Computed values

Crystal  Symmetry  Theory  Remark  Magnetic moment [μB/formula unit]
AcNbO4  P2/c  r2SCAN  -  0.00
Na3BiCr2O6  C2/m  PBE+U  another spin order may be lower  6.0
Bi4 La2 Zn1  P-4m2  r2SCAN  -  0.00
cubic manganese(III) oxide  -  PBEsol  -  8.0